{"compound": "Mn3Fe3Sc4Ga2O18", "space_group": "Cm", "method": "r²SCAN+U", "cell volume V [Å³]": 651.6, "number of formula units Z": 2}
{"compound": "CaTi2O4", "space_group": "Cmcm", "method": "MACE-MPA-0 (machine-learned potential)", "cell volume [Å³]": 308.7, "number of atoms in the cell": 28, "volume per atom [Å³]": 11.02}
{"compound": "NaBiW2O8", "space_group": "I-4", "method": "WC", "volume of the unit cell [Å³]": 319.8, "number of formula units Z": 2}
{"compound": "Ag2Al2TeSe3", "space_group": "Fmm2", "method": "DFT-HSE06", "unit cell volume (32 atoms) [Å³]": 835.0, "volume per atom [Å³]": 26.09}
{"compound": "TaCo", "space_group": "Pnma", "method": "DFT-HSE06", "volume of the conventional unit cell (Z = 4) [Å³]": 111.9, "volume per atom [Å³]": 13.99}
{"compound": "zinc-blende CdSe", "space_group": "F-43m", "method": "Stillinger-Weber (force field)", "unit cell volume (8 atoms) [Å³]": 221.4}
{"compound": "NbCuAu3As3", "space_group": "Cm", "method": "r²SCAN+rVV10", "unit cell volume (160 atoms) [Å³]": 2853}
{"compound": "Ac3SbS3", "space_group": "R3c", "method": "r²SCAN+rVV10", "volume of the conventional unit cell (hexagonal axes) [Å³]": 1205, "number of atoms in the cell": 42}
{"compound": "Na2Pd5SiI2Br2", "space_group": "I4/mmm", "method": "r²SCAN+rVV10", "volume of the unit cell (24 atoms) [Å³]": 546.2}
{"compound": "TaMoCuAl5", "space_group": "P4/mmm", "method": "DFT-PBEsol", "unit-cell volume [Å³]": 119.3, "number of formula units Z": 1, "volume per atom [Å³]": 14.91}
{"compound": "CaF2-type PtAl2", "method": "rev-vdW-DF2", "cell volume V [Å³]": 207.9, "number of atoms in the cell": 12}
{"compound": "SbP4O12", "space_group": "C2/c", "method": "DFT-r2SCAN", "unit cell volume [Å³]": 909.2, "number of atoms in the cell": 68, "volume per atom [Å³]": 13.37}
{"compound": "TaNb6", "space_group": "I4/mmm", "method": "DFT-HSE06", "volume of the unit cell (Z = 2) [Å³]": 249.7}
{"compound": "TiCu2Al", "space_group": "P63/mmc", "method": "DFT-r2SCAN", "unit cell volume (Z = 2) [Å³]": 110.8}
{"compound": "Ag2Al6As3PTe4", "space_group": "Fmm2", "method": "DFT-r2SCAN", "volume of the unit cell [Å³]": 1679, "number of formula units Z": 4}
{"compound": "C10H5F5Fe", "space_group": "P21/m", "method": "r²SCAN+rVV10", "volume of the conventional unit cell [Å³]": 430.1, "number of formula units Z": 2}